Computed values

| Formula | Symmetry | Method | Result |
|---|---|---|---|
| Ti3W2MoB4 | No. 38 | DFT-r2SCAN | states at the Fermi level per eV per atom of its element (Ti 3d) 0.49; states at the Fermi level per eV per atom of its element (W 5d) 0.33; states at the Fermi level per eV per atom of its element (Mo 4d) 0.41; states at the Fermi level per eV per atom of its element (B 2p) 0.086 |
| Cs3TlU2Te6 | C2/m | r2SCAN+rVV10 | states at the Fermi level per eV per atom of its element (Tl 6s) 0.007; states at the Fermi level per eV per atom of its element (Tl 6p) 0.002; states at the Fermi level per eV per atom of its element (U 6d) 0.064; states at the Fermi level per eV per atom of its element (U 5f) 0.86; states at the Fermi level per eV per atom of its element (Te 5s) 0.003; states at the Fermi level per eV per atom of its element (Te 5p) 0.050 |
| RuAgSn4 | No. 140 | DFT-r2SCAN | states at the Fermi level per eV per atom of its element (Ru 4d) 0.60; states at the Fermi level per eV per atom of its element (Ag 4d) 0.12; states at the Fermi level per eV per atom of its element (Sn 5s) 0.069; states at the Fermi level per eV per atom of its element (Sn 5p) 0.30 |
| Sc8Ni2In | No. 12 | DFT-r2SCAN | states at the Fermi level per eV per atom of its element (Sc 3d) 0.78; states at the Fermi level per eV per atom of its element (Ni 3d) 0.23; states at the Fermi level per eV per atom of its element (In 5s) 0.023; states at the Fermi level per eV per atom of its element (In 5p) 0.23 |
| Sc8As4PS3 | No. 166 | DFT-r2SCAN | states at the Fermi level per eV per atom of its element (Sc 3d) 0.55; states at the Fermi level per eV per atom of its element (As 4s) 0.003; states at the Fermi level per eV per atom of its element (As 4p) 0.080; states at the Fermi level per eV per atom of its element (P 3p) 0.066; states at the Fermi level per eV per atom of its element (S 3p) 0.058 |
| Ag6TcCl12 | R-3 | r2SCAN+rVV10 | states at the Fermi level per eV per atom of its element (Ag 4d) 0.34; states at the Fermi level per eV per atom of its element (Tc 4d) 0.20; states at the Fermi level per eV per atom of its element (Cl 3p) 0.23 |
| MgCr2Pd8 | No. 12 | DFT-r2SCAN | states at the Fermi level per eV per atom of its element (Cr 3d) 1.25; states at the Fermi level per eV per atom of its element (Pd 4d) 0.62 |
| MoFe2Ge3 | Pmc21 | DFT-r2SCAN | states at the Fermi level per eV per atom of its element (Mo 4d) 0.59; states at the Fermi level per eV per atom of its element (Fe 3d) 0.53; states at the Fermi level per eV per atom of its element (Ge 4s) 0.025; states at the Fermi level per eV per atom of its element (Ge 4p) 0.13 |
| La3CSb | No. 194 | r2SCAN+rVV10 | states at the Fermi level per eV per atom of its element (La 5d) 0.96; states at the Fermi level per eV per atom of its element (La 4f) 0.094; states at the Fermi level per eV per atom of its element (C 2p) 0.12; states at the Fermi level per eV per atom of its element (Sb 5s) 0.010; states at the Fermi level per eV per atom of its element (Sb 5p) 0.093 |
| HfZr2NiPd3As4 | No. 6 | DFT-r2SCAN | states at the Fermi level per eV per atom of its element (Hf 5d) 0.14; states at the Fermi level per eV per atom of its element (Zr 4d) 0.17; states at the Fermi level per eV per atom of its element (Ni 3d) 0.15; states at the Fermi level per eV per atom of its element (Pd 4d) 0.058; states at the Fermi level per eV per atom of its element (As 4s) 0.003; states at the Fermi level per eV per atom of its element (As 4p) 0.060 |
| ScMgRh2 | No. 123 | DFT-r2SCAN | states at the Fermi level per eV per atom of its element (Sc 3d) 0.25; states at the Fermi level per eV per atom of its element (Rh 4d) 0.35 |
| Ni12Sn3As | No. 123 | DFT-r2SCAN | states at the Fermi level per eV per atom of its element (Ni 3d) 0.39; states at the Fermi level per eV per atom of its element (Sn 5s) 0.003; states at the Fermi level per eV per atom of its element (Sn 5p) 0.11; states at the Fermi level per eV per atom of its element (As 4s) 0.009; states at the Fermi level per eV per atom of its element (As 4p) 0.30 |
| PtAuSb | No. 12 | DFT-r2SCAN | states at the Fermi level per eV per atom of its element (Pt 5d) 0.32; states at the Fermi level per eV per atom of its element (Au 5d) 0.10; states at the Fermi level per eV per atom of its element (Sb 5s) 0.095; states at the Fermi level per eV per atom of its element (Sb 5p) 0.37 |
| Ca3ZnSi2 | Pnma | DFT-r2SCAN | states at the Fermi level per eV per atom of its element (Ca 3d) 0.30; states at the Fermi level per eV per atom of its element (Zn 3d) 0.009; states at the Fermi level per eV per atom of its element (Si 3p) 0.29 |
| Sr2GaBi5 | I4mm | r2SCAN+rVV10 | states at the Fermi level per eV per atom of its element (Sr 4d) 0.28; states at the Fermi level per eV per atom of its element (Ga 4s) 0.095; states at the Fermi level per eV per atom of its element (Ga 4p) 0.26; states at the Fermi level per eV per atom of its element (Bi 6s) 0.047; states at the Fermi level per eV per atom of its element (Bi 6p) 0.58 |
| KNi2S2 | No. 139 | DFT-r2SCAN | states at the Fermi level per eV per atom of its element (Ni 3d) 0.83; states at the Fermi level per eV per atom of its element (S 3p) 0.53 |
| IrAl6Ge2 | No. 189 | DFT-r2SCAN | states at the Fermi level per eV per atom of its element (Ir 5d) 0.10; states at the Fermi level per eV per atom of its element (Al 3p) 0.11; states at the Fermi level per eV per atom of its element (Ge 4s) 0.008; states at the Fermi level per eV per atom of its element (Ge 4p) 0.13 |
| CoPt3 | No. 47 | DFT-r2SCAN | states at the Fermi level per eV per atom of its element (Co 3d) 0.97; states at the Fermi level per eV per atom of its element (Pt 5d) 0.73 |
| ZrTi2Pd9 | No. 123 | DFT-r2SCAN | states at the Fermi level per eV per atom of its element (Zr 4d) 0.24; states at the Fermi level per eV per atom of its element (Ti 3d) 1.23; states at the Fermi level per eV per atom of its element (Pd 4d) 0.061 |
| La4AmN5 | No. 79 | DFT-r2SCAN | states at the Fermi level per eV per atom of its element (La 5d) 0.036; states at the Fermi level per eV per atom of its element (La 4f) 0.007; states at the Fermi level per eV per atom of its element (Am 6d) 0.022; states at the Fermi level per eV per atom of its element (Am 5f) 0.53; states at the Fermi level per eV per atom of its element (N 2p) 0.035 |
| YCo3Sn2 | No. 191 | DFT-r2SCAN | states at the Fermi level per eV per atom of its element (Y 4d) 0.60; states at the Fermi level per eV per atom of its element (Co 3d) 0.69; states at the Fermi level per eV per atom of its element (Sn 5s) 0.024; states at the Fermi level per eV per atom of its element (Sn 5p) 0.22 |
| As4Te3 | No. 166 | r2SCAN+rVV10 | states at the Fermi level per eV per atom of its element (As 4s) 0.007; states at the Fermi level per eV per atom of its element (As 4p) 0.055; states at the Fermi level per eV per atom of its element (Te 5s) 0.005; states at the Fermi level per eV per atom of its element (Te 5p) 0.035 |
| Ni5AuAl6 | No. 65 | DFT-r2SCAN | states at the Fermi level per eV per atom of its element (Ni 3d) 0.41; states at the Fermi level per eV per atom of its element (Au 5d) 0.084; states at the Fermi level per eV per atom of its element (Al 3p) 0.23 |
| SrZnBi2 | No. 62 | r2SCAN+rVV10 | states at the Fermi level per eV per atom of its element (Sr 4d) 0.12; states at the Fermi level per eV per atom of its element (Zn 3d) 0.001; states at the Fermi level per eV per atom of its element (Bi 6s) 0.003; states at the Fermi level per eV per atom of its element (Bi 6p) 0.10 |